Simulation summary

formula & space group & system & functional & remark & result \\
\hline
Ba6Sb3IBr2 & C2/m, #12 & - & r²SCAN+rVV10 & - & zz component of the I electric-field-gradient tensor in its principal axis system -7.33 ×10²¹ V/m²; I quadrupolar asymmetry parameter ηQ 0.18; absolute value of eQV_zz/h at the iodine nucleus 122 MHz; highest pure quadrupole resonance frequency of iodine 36.3 MHz; zz component of the Br electric-field-gradient tensor in its principal axis system -3.94 ×10²¹ V/m²; Br quadrupolar asymmetry parameter ηQ 0.11 \\
HfZrCo & Fmmm & - & r2SCAN meta-GGA & - & unsigned on-site spin magnetic moment (Co, w/ SOC) 0.79 Bohr magnetons \\
GeO2 & Ama2, #40 & hole transport & HSE06 with spin–orbit coupling & The holes are so heavy that they may hop rather than move in bands, which the calculation assumes & Seebeck coefficient at 300 K and a carrier concentration of 1e+18 cm⁻³ 782 μV/K; Seebeck coefficient at 300 K and a carrier concentration of 1e+19 cm⁻³ 584 μV/K; Seebeck coefficient at 300 K and a carrier concentration of 1e+20 cm⁻³ 388 μV/K; Seebeck coefficient at 300 K and a carrier concentration of 1e+21 cm⁻³ 208 μV/K \\
double perovskite La2ZnIrO6 & - & - & r2SCAN meta-GGA & - & magnetic moment per atom 0.1 μB per atom \\